orthorhombic AgInZrS<sub>4</sub> in Imma / HSE06 with spin–orbit coupling / thermoelectric power of the undoped crystal at 900 K -292 uV/K
orthorhombic IrGeP in Pmn2<sub>1</sub> / HSE06 with spin–orbit coupling / S<sub>c</sub> (undoped, 300 K) 773 uV/K / S<sub>c</sub> (undoped, 600 K) 498 uV/K / S<sub>c</sub> (undoped, 900 K) 422 uV/K
monoclinic AgHg<sub>2</sub>InS<sub>4</sub> in Cm / r²SCAN with spin–orbit coupling (remark: The undoped crystal's own electrons and holes change the coefficient by 10 μV/K or more up to 10¹⁹ per cm³ at 300 K, up to 10²⁰ at 600 K and up to 10²⁰ at 900 K, and the second set's often at heavier doping and lower temperature too. Those values, of which some even have their sign reversed, hang on the gap, and on giving electrons and holes the same relaxation time. r2SCAN usually makes a gap too narrow. HSE06 gives these bands a gap of 0.68 eV) / S (undoped, highest-σ direction, 300 K) -32 uV/K / S (undoped, highest-σ direction, 600 K) -6 uV/K / S (undoped, highest-σ direction, 900 K) 1 uV/K / undoped Seebeck coefficient along the second-best conducting direction at room temperature -168 uV/K / undoped Seebeck coefficient along the second-best conducting direction at 600 K -144 uV/K / undoped Seebeck coefficient along the second-best conducting direction at 900 K -137 uV/K
monoclinic PbS<sub>3</sub> in P2<sub>1</sub>/m / HSE06 with spin–orbit coupling / thermoelectric power of the undoped crystal at room temperature -116 uV/K / thermoelectric power of the undoped crystal at 600 K -53 uV/K / thermoelectric power of the undoped crystal at 900 K -28 uV/K
tetragonal Ba<sub>4</sub>SbPO in I4mm / HSE06 with spin–orbit coupling / thermoelectric power of the undoped crystal at 600 K -180 uV/K / thermoelectric power of the undoped crystal at 900 K -175 uV/K
trigonal ordered HfSe<sub>0.5</sub>S<sub>1.5</sub> in P-3m1 / r²SCAN with spin–orbit coupling (remark: The undoped crystal's own electrons and holes change the coefficient by 10 μV/K or more up to 10¹⁸ per cm³ at 900 K, and the second set's often at heavier doping and lower temperature too. Those values hang on the gap, and on giving electrons and holes the same relaxation time. r2SCAN usually makes a gap too narrow. HSE06 gives these bands a gap of 1.44 eV) / thermoelectric power of the undoped crystal at 600 K 31 uV/K / thermoelectric power of the undoped crystal at 900 K 32 uV/K
γ′-gallium(II) selenide in R-3m / r²SCAN with spin–orbit coupling / Seebeck coefficient S<sub>a</sub> of the undoped material at 900 K -660 uV/K / S<sub>c</sub> (undoped, 900 K) 256 uV/K
tetragonal Cu<sub>2</sub>HgO<sub>4</sub> in I4<sub>1</sub>/a / HSE06 with spin–orbit coupling / Seebeck coefficient S<sub>a</sub> of the undoped material at 900 K -758 uV/K / S<sub>c</sub> (undoped, 900 K) -154 uV/K
monoclinic BaSb<sub>2</sub> in P2<sub>1</sub>/m / r²SCAN with spin–orbit coupling (remark: The undoped crystal's own electrons and holes change the coefficient by 10 μV/K or more up to 10²⁰ per cm³ at 300 K, up to 10²⁰ at 600 K and up to 10²⁰ at 900 K, and the second set's often at heavier doping and lower temperature too. Those values, of which some even have their sign reversed, hang on the overlap, and on giving electrons and holes the same relaxation time. r2SCAN can close a real gap) / Seebeck coeff. (intrinsic, 3rd most conductive direction, 300 K) -88 uV/K / Seebeck coeff. (intrinsic, 3rd most conductive direction, 600 K) -101 uV/K / Seebeck coeff. (intrinsic, 3rd most conductive direction, 900 K) -72 uV/K
rhombohedral K<sub>4</sub>BeP<sub>2</sub> in R-3m / r²SCAN with spin–orbit coupling / Seebeck coefficient S<sub>a</sub> of the undoped material at 900 K -758 uV/K / S<sub>c</sub> (undoped, 900 K) -872 uV/K
Y4N2SeS2 in C2/m / r²SCAN with spin–orbit coupling / S (undoped, highest-σ direction, 900 K) 1051 uV/K / undoped Seebeck coefficient along the second-best conducting direction at 900 K -585 uV/K / Seebeck coeff. (intrinsic, 3rd most conductive direction, 900 K) -637 uV/K
BaSiTe3 in P-1 / HSE06 with spin–orbit coupling / thermoelectric power of the undoped crystal at 900 K 1 uV/K
orthorhombic CaBi<sub>2</sub>O<sub>4</sub> in Imma / r²SCAN with spin–orbit coupling / thermoelectric power of the undoped crystal at 900 K -118 uV/K
monoclinic Cd<sub>3</sub>Se<sub>2</sub>S in Cc / HSE06 with spin–orbit coupling / S (undoped, highest-σ direction, 900 K) -622 uV/K / undoped Seebeck coefficient along the second-best conducting direction at 900 K -658 uV/K / Seebeck coeff. (intrinsic, 3rd most conductive direction, 900 K) -672 uV/K
tetragonal barium indate in P4/mmm / r²SCAN with spin–orbit coupling (remark: The undoped crystal's own electrons and holes change the coefficient by 10 μV/K or more up to 10¹⁸ per cm³ at 600 K and up to 10¹⁹ at 900 K, and the second set's often at heavier doping and lower temperature too. Those values, of which some even have their sign reversed, hang on the gap, and on giving electrons and holes the same relaxation time. r2SCAN usually makes a gap too narrow. HSE06 gives these bands a gap of 1.45 eV) / Seebeck coefficient S<sub>a</sub> of the undoped material at 600 K -285 uV/K / Seebeck coefficient S<sub>a</sub> of the undoped material at 900 K -200 uV/K / S<sub>c</sub> (undoped, 600 K) -665 uV/K / S<sub>c</sub> (undoped, 900 K) -462 uV/K
monoclinic yttrium diselenide in P2<sub>1</sub>/c / HSE06 with spin–orbit coupling / S (undoped, highest-σ direction, 300 K) 730 uV/K / S (undoped, highest-σ direction, 600 K) 433 uV/K / S (undoped, highest-σ direction, 900 K) 333 uV/K / undoped Seebeck coefficient along the second-best conducting direction at room temperature 387 uV/K / undoped Seebeck coefficient along the second-best conducting direction at 600 K 229 uV/K / undoped Seebeck coefficient along the second-best conducting direction at 900 K 174 uV/K
Mg9Si5 in P63/m / r²SCAN with spin–orbit coupling (remark: The undoped crystal's own electrons and holes change the coefficient by 10 μV/K or more up to 10¹⁹ per cm³ at 300 K, up to 10¹⁹ at 600 K and up to 10²⁰ at 900 K, and the second set's often at heavier doping and lower temperature too. Those values, of which some even have their sign reversed, hang on the gap, and on giving electrons and holes the same relaxation time. r2SCAN usually makes a gap too narrow. HSE06 gives these bands a gap of 0.17 eV) / thermoelectric power of the undoped crystal at room temperature -40 uV/K / thermoelectric power of the undoped crystal at 600 K -42 uV/K / thermoelectric power of the undoped crystal at 900 K -24 uV/K
rock-salt barium telluride / HSE06 with spin–orbit coupling / thermoelectric power of the undoped crystal at 900 K -308 uV/K
monoclinic ordered SnSe<sub>0.5</sub>S<sub>1.5</sub> in Pm / r²SCAN with spin–orbit coupling (remark: The undoped crystal's own electrons and holes change the coefficient by 10 μV/K or more up to 10¹⁸ per cm³ at 900 K, and the second set's often at heavier doping and lower temperature too. Those values hang on the gap, and on giving electrons and holes the same relaxation time. r2SCAN usually makes a gap too narrow. HSE06 gives these bands a gap of 1.75 eV) / thermoelectric power of the undoped crystal at 900 K -441 uV/K
orthorhombic Bi<sub>2</sub>SeS<sub>2</sub> in Immm / HSE06 with spin–orbit coupling / thermoelectric power of the undoped crystal at room temperature 37 uV/K / thermoelectric power of the undoped crystal at 600 K -21 uV/K / thermoelectric power of the undoped crystal at 900 K -57 uV/K
tetragonal copper(I) phosphate in I-42m / HSE06 with spin–orbit coupling / Seebeck coefficient S<sub>a</sub> of the undoped material at 900 K -554 uV/K / S<sub>c</sub> (undoped, 900 K) -691 uV/K
monoclinic germanium phosphide / r²SCAN with spin–orbit coupling (remark: The undoped crystal's own electrons and holes change the coefficient by 10 μV/K or more up to 10¹⁹ per cm³ at 900 K, and the second set's often at heavier doping and lower temperature too. Those values hang on the gap, and on giving electrons and holes the same relaxation time. r2SCAN usually makes a gap too narrow. HSE06 gives these bands a gap of 1.10 eV) / S (undoped, highest-σ direction, 600 K) 448 uV/K / S (undoped, highest-σ direction, 900 K) 292 uV/K / undoped Seebeck coefficient along the second-best conducting direction at 600 K -199 uV/K / undoped Seebeck coefficient along the second-best conducting direction at 900 K -139 uV/K / Seebeck coeff. (intrinsic, 3rd most conductive direction, 600 K) -698 uV/K / Seebeck coeff. (intrinsic, 3rd most conductive direction, 900 K) -562 uV/K
Ag3GeF7 in Cm / r²SCAN with spin–orbit coupling (remark: The undoped crystal's own electrons and holes change the coefficient by 10 μV/K or more up to 10¹⁹ per cm³ at 900 K, and the second set's often at heavier doping and lower temperature too. Those values hang on the gap, and on giving electrons and holes the same relaxation time. r2SCAN usually makes a gap too narrow. HSE06 gives these bands a gap of 2.51 eV; The holes are so heavy that they may hop rather than move in bands, which the calculation assumes) / thermoelectric power of the undoped crystal at 900 K -616 uV/K
monoclinic ordered SnSe<sub>0.2</sub>S<sub>0.8</sub> in C2/m / HSE06 with spin–orbit coupling / thermoelectric power of the undoped crystal at room temperature -44 uV/K / thermoelectric power of the undoped crystal at 600 K -26 uV/K / thermoelectric power of the undoped crystal at 900 K -14 uV/K
Cs2AgBiCl6 double perovskite in Fm-3m / r²SCAN with spin–orbit coupling / thermoelectric power of the undoped crystal at 900 K 440 uV/K
tetragonal BaMg<sub>2</sub>Si<sub>2</sub> in I4/mmm / r²SCAN with spin–orbit coupling (remark: The undoped crystal's own electrons and holes change the coefficient by 10 μV/K or more up to 10²¹ per cm³ at 300 K, up to 10²¹ at 600 K and up to 10²¹ at 900 K, and the second set's often at heavier doping and lower temperature too. Those values, of which some even have their sign reversed, hang on the overlap, and on giving electrons and holes the same relaxation time. r2SCAN can close a real gap. HSE06 gives these bands no gap) / Seebeck coefficient S<sub>a</sub> of the undoped material at room temperature 2 uV/K / Seebeck coefficient S<sub>a</sub> of the undoped material at 600 K 4 uV/K / Seebeck coefficient S<sub>a</sub> of the undoped material at 900 K 8 uV/K / S<sub>c</sub> (undoped, 300 K) 4 uV/K / S<sub>c</sub> (undoped, 600 K) -17 uV/K / S<sub>c</sub> (undoped, 900 K) -56 uV/K
tetragonal K<sub>2</sub>Mg<sub>5</sub>Sn<sub>3</sub> in I4/mmm / HSE06 with spin–orbit coupling / Seebeck coefficient S<sub>a</sub> of the undoped material at room temperature 16 uV/K / Seebeck coefficient S<sub>a</sub> of the undoped material at 600 K -24 uV/K / Seebeck coefficient S<sub>a</sub> of the undoped material at 900 K -46 uV/K / S<sub>c</sub> (undoped, 300 K) 78 uV/K / S<sub>c</sub> (undoped, 600 K) 52 uV/K
monoclinic ZrTi<sub>2</sub>Ni<sub>2</sub>Pd<sub>2</sub>As<sub>4</sub> in Pm / r²SCAN with spin–orbit coupling (remark: The undoped crystal's own electrons and holes change the coefficient by 10 μV/K or more up to 10²⁰ per cm³ at 300 K, up to 10²¹ at 600 K and up to 10²¹ at 900 K, and the second set's often at heavier doping and lower temperature too. Those values, of which some even have their sign reversed, hang on the overlap, and on giving electrons and holes the same relaxation time. r2SCAN can close a real gap) / S (undoped, highest-σ direction, 300 K) 6 uV/K / S (undoped, highest-σ direction, 600 K) 25 uV/K / S (undoped, highest-σ direction, 900 K) 37 uV/K / undoped Seebeck coefficient along the second-best conducting direction at room temperature -25 uV/K / undoped Seebeck coefficient along the second-best conducting direction at 600 K -19 uV/K / undoped Seebeck coefficient along the second-best conducting direction at 900 K -13 uV/K
rhombohedral HgGa<sub>4</sub>As<sub>4</sub>Se in R3m / HSE06 with spin–orbit coupling / thermoelectric power of the undoped crystal at 600 K -614 uV/K / thermoelectric power of the undoped crystal at 900 K -426 uV/K
orthorhombic Ag<sub>5</sub>VS<sub>4</sub>F<sub>2</sub> in Amm2 / r²SCAN with spin–orbit coupling (remark: The undoped crystal's own electrons and holes change the coefficient by 10 μV/K or more up to 10¹⁹ per cm³ at 600 K and up to 10²⁰ at 900 K, and the second set's often at heavier doping and lower temperature too. Those values hang on the gap, and on giving electrons and holes the same relaxation time. r2SCAN usually makes a gap too narrow. HSE06 gives these bands a gap of 1.10 eV) / Seebeck coefficient S<sub>a</sub> of the undoped material at room temperature 295 uV/K / Seebeck coefficient S<sub>a</sub> of the undoped material at 600 K 122 uV/K / Seebeck coefficient S<sub>a</sub> of the undoped material at 900 K 74 uV/K / thermoelectric power of the undoped crystal parallel to the b axis at room temperature -10 uV/K / thermoelectric power of the undoped crystal parallel to the b axis at 600 K 18 uV/K / thermoelectric power of the undoped crystal parallel to the b axis at 900 K -3 uV/K
orthorhombic LiCaSb in Pnma / r²SCAN with spin–orbit coupling (remark: The undoped crystal's own electrons and holes change the coefficient by 10 μV/K or more up to 10¹⁸ per cm³ at 900 K, and the second set's often at heavier doping and lower temperature too. Those values hang on the gap, and on giving electrons and holes the same relaxation time. r2SCAN usually makes a gap too narrow. HSE06 gives these bands a gap of 1.06 eV) / thermoelectric power of the undoped crystal at 600 K 132 uV/K / thermoelectric power of the undoped crystal at 900 K 68 uV/K
monoclinic Sr<sub>2</sub>Bi<sub>2</sub>O<sub>2</sub>Te<sub>3</sub> in C2/m / r²SCAN with spin–orbit coupling (remark: The undoped crystal's own electrons and holes change the coefficient by 10 μV/K or more up to 10¹⁹ per cm³ at 900 K, and the second set's often at heavier doping and lower temperature too. Those values hang on the gap, and on giving electrons and holes the same relaxation time. r2SCAN usually makes a gap too narrow. HSE06 gives these bands a gap of 0.84 eV) / undoped Seebeck coefficient along the second-best conducting direction at 600 K 424 uV/K / undoped Seebeck coefficient along the second-best conducting direction at 900 K 299 uV/K / Seebeck coeff. (intrinsic, 3rd most conductive direction, 600 K) 595 uV/K